Task: estimate the r²SCAN result for Zr6Zn23As (space group Fm-3m, No. 225).
Answer: EFG tensor eigenvalue V_zz for Zr 2.53 ×10²¹ V/m², (V_xx − V_yy)/V_zz at the Zr site 0.00, Zr quadrupolar coupling constant C_Q (absolute value) 10.8 MHz, highest NQR transition frequency for Zr 3.23 MHz and EFG tensor eigenvalue V_zz for As 0.00 ×10²¹ V/m²

Q: What does r2SCAN+rVV10 give for PoAt2Br6 (space group C2/c)?
A: The EFG tensor eigenvalue V_zz for Po is 19.0 ×10²¹ V/m², the (V_xx − V_yy)/V_zz at the Po site is 0.76, the EFG tensor eigenvalue V_zz for At is 396 ×10²¹ V/m² and the (V_xx − V_yy)/V_zz at the At site is 0.01.

Q: What does r²SCAN give for Na3Tl2RuO6 (space group C2/m, No. 12)?
A: The EFG tensor eigenvalue V_zz for Tl is 16.4 ×10²¹ V/m², the (V_xx − V_yy)/V_zz at the Tl site is 0.29, the EFG tensor eigenvalue V_zz for Ru is 5.25 ×10²¹ V/m², the (V_xx − V_yy)/V_zz at the Ru site is 0.06, the Ru quadrupolar coupling constant C_Q (absolute value) is 58.4 MHz and the highest NQR transition frequency for Ru is 17.5 MHz.

Task: estimate the r²SCAN result for CrCoNi14 (space group Amm2, No. 38).
Answer: EFG tensor eigenvalue V_zz for Co -3.92 ×10²¹ V/m², (V_xx − V_yy)/V_zz at the Co site 0.42, Co quadrupolar coupling constant C_Q (absolute value) 39.8 MHz and highest NQR transition frequency for Co 8.38 MHz